Simulation summary

Ba4Ca2Sn9O24 (C2/m)
functional: DFT (r2SCAN)
bulk elastic modulus: 111 GPa

Fe₂Ta (P6₃/mmc)
functional: DFT-PBEsol
bulk elastic modulus: 259 GPa

Al₄Ga₃Zn₄ (Amm2)
functional: DFT (r2SCAN)
bulk elastic modulus: 76 GPa

La3Te2S (P-3m1)
functional: r2SCAN+rVV10
bulk elastic modulus: 67 GPa

HfSb₂Sr (R3̄m)
functional: r2SCAN+rVV10
bulk elastic modulus: 59 GPa

Al₂Pd (Fm3̄m)
functional: DFT (r2SCAN)
bulk elastic modulus: 121 GPa

Al₂GaPd (P2₁/m)
functional: DFT (r2SCAN)
bulk elastic modulus: 99 GPa

rock-salt ZrS (Fm-3m)
functional: DFT (r2SCAN)
bulk elastic modulus: 141 GPa

Ge₂HfZn (P4/nmm)
functional: DFT (r2SCAN)
bulk elastic modulus: 115 GPa

Zr₂CH₂ (P3̄m1)
functional: DFT (r2SCAN)
bulk elastic modulus: 176 GPa

HfInIrRh (I4̄m2)
functional: DFT (r2SCAN)
bulk elastic modulus: 205 GPa

La₃O₈Se₂Ti₃ (P2₁/m)
functional: r2SCAN+U
bulk elastic modulus: 108 GPa

B₃Cr (R3̄m), at the lattice parameters of MoB₃
functional: SevenNet-0 (machine-learned potential)
bulk elastic modulus: 84 GPa

STb (Fm3̄m)
functional: DFT (r2SCAN)
bulk elastic modulus: 104 GPa

La₃Tl₅ (Cmcm)
functional: DFT (r2SCAN)
bulk elastic modulus: 53 GPa

Sc5Si3 (I4/mcm)
functional: DFT (r2SCAN)
bulk elastic modulus: 89 GPa

Al₂AsB₂NP₂ (C2)
functional: DFT-PBEsol
bulk elastic modulus: 138 GPa

Al₇O₂₃P₅ (C2)
functional: DFT (r2SCAN)
bulk elastic modulus: 41 GPa

Be₁₃Ho (Fm3̄c)
functional: DFT (r2SCAN)
bulk elastic modulus: 115 GPa

AlCa₂O₅Rh (Cmc2₁)
functional: DFT (r2SCAN)
bulk elastic modulus: 125 GPa

CuPdRu₂Sc₄ (R3̄m)
functional: DFT (r2SCAN)
bulk elastic modulus: 132 GPa

Pt3In7 (Im-3m)
functional: DFT (r2SCAN)
bulk elastic modulus: 103 GPa

Au₃Na₂Pt (R3̄m)
functional: DFT (r2SCAN)
bulk elastic modulus: 95 GPa

ordered Hg₀.₅Zn₀.₅Se (R3m)
functional: r2SCAN+rVV10
bulk elastic modulus: 59 GPa